Al3MnV12 (space group Pmmm) was studied in r2SCAN meta-GGA, where its mass per unit volume equals 5.75 g/cm³.